We ran r²SCAN+D3(BJ) on a free-standing 2D crystal of Ti₂Te₂P (parallel-stacked bilayer, Te on top of P) and found that its density of states within about 0.2 eV of the Fermi level is 0.396 states/eV per atom and its binding energy of the two layers is 0.439 J/m².
We ran r2SCAN on RhFeTi₂Sb₂ in No. 160 and found that its net magnetic moment is 0.00 μB/atom.
When Au₂Ra₃ in No. 127 is calculated with r2SCAN, the volume is 40.7 Å³/atom.
We ran HSE06+D3 on Zn₂ThC₂ in No. 164 and found that its net magnetic moment is 0.00 μB/atom.